Au4 K1 Na6 (space group #187); r2SCAN meta-GGA; color coordinate L*: 67; CIELAB a* (+ red, − green): 0.00; yellowness (b*): -5; chroma C*: 5
Ge2 Pd4 Si2 Zr3 (space group #71); r2SCAN meta-GGA; color coordinate L*: 75; CIELAB a* (+ red, − green): 0.00; yellowness (b*): -2; chroma C*: 2
Ag1 Cu3 Ga4 Sr2 (space group #115); r2SCAN meta-GGA; color coordinate L*: 89; CIELAB a* (+ red, − green): -1; yellowness (b*): 6; chroma C*: 6
Au1 P2 Sr2 (space group #12); r2SCAN+rVV10; color coordinate L*: 67; CIELAB a* (+ red, − green): -1; yellowness (b*): -1; chroma C*: 1